Calculated properties

Formula & Space group & Theory & Visible light transmission (VLT) at 200 nm film thickness [%] & Quasi-static Q_LSPR (−ε_1/ε_2) at 555 nm & Power reflection coefficient at 555 nm [%] & Absolute reflectance anisotropy between polarizations at 555 nm [points] \\
\hline
Ir₃Se₈ & R3̄ & r2SCAN & 0.00 & 0.00 & 46 & 8 \\